First-principles data

MnMo$_{3}$B$_{3}$ (Cmcm)
functional: r2SCAN
4d-projected local density of states at the Fermi level per eV per molybdenum atom: 0.59
3d-projected local density of states at the Fermi level per eV per manganese atom: 0.75
2p-projected local density of states at the Fermi level per eV per boron atom: 0.078

Pd$_{3}$CaP$_{2}$ (C2/m)
functional: r2SCAN
3d-projected local density of states at the Fermi level per eV per calcium atom: 0.27
4d-projected local density of states at the Fermi level per eV per palladium atom: 0.37
3p-projected local density of states at the Fermi level per eV per phosphorus atom: 0.50

Au$_{5}$Sc$_{3}$ (P-62m)
functional: r2SCAN
3d-projected local density of states at the Fermi level per eV per scandium atom: 0.90
5d-projected local density of states at the Fermi level per eV per gold atom: 0.082

CoMnTa$_{4}$ (I422)
functional: r2SCAN
5d-projected local density of states at the Fermi level per eV per tantalum atom: 0.81
3d-projected local density of states at the Fermi level per eV per manganese atom: 0.70
3d-projected local density of states at the Fermi level per eV per cobalt atom: 0.60

Ti3Pd2Cu2As4 (Pm)
functional: r2SCAN
3d-projected local density of states at the Fermi level per eV per titanium atom: 1.20
4d-projected local density of states at the Fermi level per eV per palladium atom: 0.23
3d-projected local density of states at the Fermi level per eV per copper atom: 0.099
4s-projected local density of states at the Fermi level per eV per arsenic atom: 0.013
4p-projected local density of states at the Fermi level per eV per arsenic atom: 0.14

Sn$_{6}$NiSr$_{2}$ (Amm2)
functional: r2SCAN
4d-projected local density of states at the Fermi level per eV per strontium atom: 0.36
3d-projected local density of states at the Fermi level per eV per nickel atom: 0.45
5s-projected local density of states at the Fermi level per eV per tin atom: 0.029
5p-projected local density of states at the Fermi level per eV per tin atom: 0.35

Ta$_{2}$TiSe$_{2}$S$_{4}$ (P3m1)
functional: r2SCAN+rVV10
3d-projected local density of states at the Fermi level per eV per titanium atom: 0.028
5d-projected local density of states at the Fermi level per eV per tantalum atom: 1.13
4p-projected local density of states at the Fermi level per eV per selenium atom: 0.015
3p-projected local density of states at the Fermi level per eV per sulfur atom: 0.14

Bi$_{2}$TiHf$_{2}$ (Cmc2$_{1}$)
functional: r2SCAN
5d-projected local density of states at the Fermi level per eV per hafnium atom: 0.69
3d-projected local density of states at the Fermi level per eV per titanium atom: 1.18
6s-projected local density of states at the Fermi level per eV per bismuth atom: 0.015
6p-projected local density of states at the Fermi level per eV per bismuth atom: 0.20

C14 Laves phase Ru$_{2}$Zr
functional: r2SCAN
4d-projected local density of states at the Fermi level per eV per zirconium atom: 0.63
4d-projected local density of states at the Fermi level per eV per ruthenium atom: 1.02

Mo$_{5}$V$_{2}$Ti (I4/mmm)
functional: r2SCAN
3d-projected local density of states at the Fermi level per eV per titanium atom: 0.69
3d-projected local density of states at the Fermi level per eV per vanadium atom: 0.68
4d-projected local density of states at the Fermi level per eV per molybdenum atom: 0.51

Ga$_{5}$Rh$_{6}$Co (Immm)
functional: r2SCAN
3d-projected local density of states at the Fermi level per eV per cobalt atom: 0.30
4d-projected local density of states at the Fermi level per eV per rhodium atom: 0.22
4s-projected local density of states at the Fermi level per eV per gallium atom: 0.012
4p-projected local density of states at the Fermi level per eV per gallium atom: 0.083

YCrRh4Ga2 (P4/mmm)
functional: r2SCAN
4d-projected local density of states at the Fermi level per eV per yttrium atom: 0.13
3d-projected local density of states at the Fermi level per eV per chromium atom: 0.52
4d-projected local density of states at the Fermi level per eV per rhodium atom: 0.33
4s-projected local density of states at the Fermi level per eV per gallium atom: 0.004
4p-projected local density of states at the Fermi level per eV per gallium atom: 0.098

Sn$_{3}$NiSr (I4mm)
functional: r2SCAN
4d-projected local density of states at the Fermi level per eV per strontium atom: 0.18
3d-projected local density of states at the Fermi level per eV per nickel atom: 0.37
5s-projected local density of states at the Fermi level per eV per tin atom: 0.054
5p-projected local density of states at the Fermi level per eV per tin atom: 0.30

Ca2Au2BiSb (Pm)
functional: r2SCAN+rVV10
3d-projected local density of states at the Fermi level per eV per calcium atom: 0.016
5d-projected local density of states at the Fermi level per eV per gold atom: 0.005
6s-projected local density of states at the Fermi level per eV per bismuth atom: 0.010
6p-projected local density of states at the Fermi level per eV per bismuth atom: 0.034
5s-projected local density of states at the Fermi level per eV per antimony atom: 0.006
5p-projected local density of states at the Fermi level per eV per antimony atom: 0.034

Ga$_{2}$Ag$_{9}$Mg (P4/mmm)
functional: r2SCAN
4d-projected local density of states at the Fermi level per eV per silver atom: 0.045
4s-projected local density of states at the Fermi level per eV per gallium atom: 0.096
4p-projected local density of states at the Fermi level per eV per gallium atom: 0.62

Ga$_{3}$NiCa (Cmcm)
functional: r2SCAN
3d-projected local density of states at the Fermi level per eV per calcium atom: 0.23
3d-projected local density of states at the Fermi level per eV per nickel atom: 0.37
4s-projected local density of states at the Fermi level per eV per gallium atom: 0.032
4p-projected local density of states at the Fermi level per eV per gallium atom: 0.21